Simulation summary

crystal  space group  system  functional  remark  valence band maximum below the vacuum level [eV]  measured
(001) BrNd3S8Si2 surface  #15  Si-terminated, with S beneath, from the bulk band edges  HSE06  4f levels left out  6.78  -
(10-10) AuLa3S7Si surface  #173  terminated by a half layer of Au, with S beneath, from the bulk band edges  r2SCAN  -  5.39  -
(33-1) Cd2HgS3 surface  #9  Cd2HgS3-terminated, with Cd2HgS3 beneath, from the bulk band edges  HSE06  -  6.48  -
(11-20) wurtzite SeZn surface  -  SeZn-terminated, with SeZn beneath, from the bulk band edges  r2SCAN  -  5.89  SeZn (phase not stated): surface ionisation energy 6.82 eV (photothreshold)